Calculations on CdO3Te in Pbca, orthorhombic (temperature: 300) with r2SCAN+rVV10 yield a lattice thermal conductivity in its best direction at 300 K by the Boltzmann equation in r2SCAN of 1.39 W/(m K), a mean lattice thermal conductivity with one isotope of each element at 300 K by the Boltzmann equation in r2SCAN of 1.16 W/(m K), a share of the heat-carrying phonons' scattering that is by four-phonon collisions at 300 K by the Boltzmann equation in r2SCAN of 19.3 %, a free path beyond which half of the heat is carried at 300 K by the Boltzmann equation in r2SCAN of 9.1 nm, a lattice thermal conductivity along a at 300 K by the Boltzmann equation in r2SCAN of 0.71 W/(m K) and a lattice thermal conductivity along b at 300 K by the Boltzmann equation in r2SCAN of 1.33 W/(m K).

Calculations on GaAlO3 in Pna21 with r2SCAN yield a lattice thermal conductivity in its best direction at 300 K by the Boltzmann equation in r2SCAN of 4.85 W/(m K).

With r2SCAN, we obtain for CdMgTe2 in I-42d, tetragonal (temperature: 300) a lattice thermal conductivity in its best direction at 300 K by the Boltzmann equation in r2SCAN of 5.09 W/(m K), a mean lattice thermal conductivity with one isotope of each element at 300 K by the Boltzmann equation in r2SCAN of 5.18 W/(m K), a share of the heat-carrying phonons' scattering that is by four-phonon collisions at 300 K by the Boltzmann equation in r2SCAN of 20.1 %, a free path beyond which half of the heat is carried at 300 K by the Boltzmann equation in r2SCAN of 194.0 nm, a lattice thermal conductivity along a at 300 K by the Boltzmann equation in r2SCAN of 5.08 W/(m K) and a lattice thermal conductivity along b at 300 K by the Boltzmann equation in r2SCAN of 5.08 W/(m K).

Calculations on BiO3Sr in R3, rhombohedral with r2SCAN yield a lattice thermal conductivity in its best direction at 300 K by the Boltzmann equation in r2SCAN of 2.49 W/(m K).